DFT results

According to PET-OMat-S (machine-learned potential), SnGeSi (P3m1) has a volume of the conventional unit cell (Z = 4) of 318.4 Å³.
According to MS0, Zn3CdTe3Se (Pmm2) has a volume of the conventional unit cell of 227.1 Å³ and a number of formula units Z of 1.